DFT results

r2SCAN+rVV10 gives Ge2TeI2 (space group R3m) a static permittivity of 45.

DFT-PBEsol gives trigonal ordered Sc0.5Al0.5N (space group P3m1, trigonal) (cell parameters taken from ScGaN2) a mean distance to the nearest neighbour of 1.977 Å and a mean distance from the Al site to its 4 nearest neighbours of 1.975 Å.

DFT-PBEsol predicts that antifluorite Na2Se (+1% isotropic strain within the (111) plane) has a lattice constant a of 6.801 Å, a density of 2.638 g/cm³, a mean distance to the nearest neighbour of 2.923 Å, a shortest distance from Na to its first shell of neighbours of 2.923 Å, a longest distance from Na to its first shell of neighbours of 2.952 Å and a strain normal to the (111) plane of -0.662 %. Experimentally, unstrained Na2Se (C1, Fm-3m) has a density of 2.625 g/cm³. Experimentally, unstrained Na2Se (antifluorite, Fm-3m) has a = 6.823 Å.

r2SCAN+rVV10 predicts that rhombohedral Cr2Se3 (space group R-3c, rhombohedral) has a mean electron mass of 1.38 m_e.